First-principles data

Formula  Theory  Volume of the unit cell (8 atoms) [Å³]
rock-salt INa  GGA-PBE  277.6